{"compound": "L12 Pd3Pt", "method": "GGA-PBE", "unit-cell volume (4 atoms) [Å³]": 61.89}
{"compound": "Ba2In5Ga3", "space_group": "P-4m2, #115", "method": "r²SCAN", "unit cell volume [Å³]": 271.7, "number of formula units Z": 1, "volume per atom [Å³]": 27.17}
{"compound": "SrBiGaTiO6", "space_group": "Pm, #6", "method": "r²SCAN", "volume of the conventional unit cell (10 atoms) [Å³]": 130.0}
{"compound": "PbP", "space_group": "P-3m1, #164", "method": "DFT-LDA", "conventional cell volume [Å³]": 90.97, "number of atoms in the cell": 4}
{"compound": "K2CaY2Se5", "space_group": "P2/m, #10", "method": "r²SCAN+rVV10", "cell volume [Å³]": 561.6, "number of atoms in the cell": 20}
{"compound": "BaBiAuTe3", "space_group": "Cmcm, #63", "method": "r²SCAN+rVV10", "unit-cell volume (24 atoms) [Å³]": 774.7, "volume per atom [Å³]": 32.28}
{"compound": "Ge", "space_group": "Cmcm, #63", "method": "PET-MAD-S 1.6 (machine-learned potential)", "conventional cell volume [Å³]": 184.3, "number of atoms in the cell": 8, "volume per atom [Å³]": 23.03}
{"compound": "Mn2CoZn", "space_group": "P4mm, #99", "method": "r²SCAN", "unit cell volume [Å³]": 53.82, "number of formula units Z": 1}
{"compound": "Ru2CoNiAl4", "space_group": "I-4m2, #119", "method": "vdW-DF2", "unit cell volume [Å³]": 428.6, "number of atoms in the cell": 32}
{"compound": "Hf20Nb6N27", "space_group": "Fm-3m, #225", "method": "r²SCAN", "cell volume (212 atoms) [Å³]": 2451}
{"compound": "Y5Al2Bi", "space_group": "I4/mcm, #140", "method": "r²SCAN", "unit cell volume (Z = 4) [Å³]": 885.1}
{"compound": "TlGeI3", "space_group": "P2_1/m, #11", "method": "PET-OMat-S (machine-learned potential)", "unit cell volume [Å³]": 422.2, "number of formula units Z": 2}
{"compound": "Zn2PCl", "space_group": "P3m1, #156", "method": "PBE+D3(BJ)", "unit cell volume (4 atoms) [Å³]": 88.72, "volume per atom [Å³]": 22.18}
{"compound": "C12H10N4O2", "space_group": "C2/c, #15", "method": "r²SCAN+rVV10", "volume of the unit cell (Z = 4) [Å³]": 1030}
{"compound": "SrAs2O6", "space_group": "C2/m, #12", "method": "PET-MAD-S 1.6 (machine-learned potential)", "unit cell volume [Å³]": 231.4, "number of atoms in the cell": 18}
{"compound": "AgI", "space_group": "Fm-3m", "method": "r²SCAN+rVV10", "conventional cell volume (8 atoms) [Å³]": 223.5, "volume per atom [Å³]": 27.94}